Simulation summary

| crystal | theory | unrelaxed work of separation [J/m²] | spacing [Å] | work function of the contact [eV] | change of vacuum level on adding the sheet [eV] |
|---|---|---|---|---|---|
| monolayer PtS2 on Re(0001) | r2SCAN+rVV10 | 1.885 | 2.223 | 5.210 | 0.120 |